- Al2 Co1 Ni2 Ti1, (010) film, thickness ≈ 12 Å, indices referred to the ordered cell: r²SCAN density of states within about 0.2 eV of the Fermi level 0.472 states/eV per atom